Calculated properties

Crystal	Space group	Case	Functional	Magnetic ions' share of the states at the poorer edge of that gap [%]
Ba4FeTaO8	Cmmm	double counting: following, bands: pbesol, kelvin: 600	PBEsol+DMFT at 600 K	1